Simulation summary

According to HSE06, Li₂Pb (space group Cmcm) has a minimum optical phonon frequency ω_min at the Γ point (imaginary modes negative) of 29.18 cm-1.

At the rVV10 level, Se₂Te (space group C2) (-3% uniaxial strain along [010]) (remark: doubtful: it relaxed to a cell whose proportions differ from the given one's by over 8%) shows a minimum optical phonon frequency ω_min at the Γ point (imaginary modes negative) of 91.39 cm-1.

According to r2SCAN+D3(BJ), antimony trifluoride (space group Cmcm) has a minimum optical phonon frequency ω_min at the Γ point (imaginary modes negative) of -169.7 cm-1.

At the PET-OMAD-S (machine-learned potential) level, AlAs₂GaIn₂Sb₂ (space group Pm) (+3% biaxial strain in the (001) plane, other dimensions held) shows a minimum optical phonon frequency ω_min at the Γ point (imaginary modes negative) of 45.40 cm-1.

At the SevenNet-0 (machine-learned potential) level, HfMoGe (space group Pnma) (-1% biaxial strain in the (010) plane) shows a minimum optical phonon frequency ω_min at the Γ point (imaginary modes negative) of 61.13 cm-1.

At the PET-OMat-S (machine-learned potential) level, Cu₂PbRhSc₄ (space group R-3m) shows a minimum optical phonon frequency ω_min at the Γ point (imaginary modes negative) of 68.35 cm-1.

At the HSE06 level, As₂CuSr₂Zn (space group P-6m2) shows a minimum optical phonon frequency ω_min at the Γ point (imaginary modes negative) of -64.40 cm-1.

According to PBEsol, LaYS2 (space group R-3m) has a minimum optical phonon frequency ω_min at the Γ point (imaginary modes negative) of 111.9 cm-1, a phonon-limited basal-plane resistivity at 300 K of 15.97 uOhm cm, a phonon-limited resistivity along the c axis at 300 K of 14.78 uOhm cm, a λ of 0.383 and an electron mean free path (EMFP) at 300 K of 7.789 nm.